## Ta3Mo3N4 [P4mm, #99]
r2SCAN+rVV10 results
total spin moment: 0.00 μB/formula unit

## Fe2Si [P6_3/mmc, #194]
PBEsol results
remark: another spin order may be lower
total spin moment: 3.14 μB/formula unit

## TiTaB4 [Immm, #71]
r²SCAN results
total spin moment: 0.00 μB/formula unit

## BaSr2La3Te6 [P-4m2, #115]
r2SCAN+rVV10 results
total spin moment: 0.00 μB/formula unit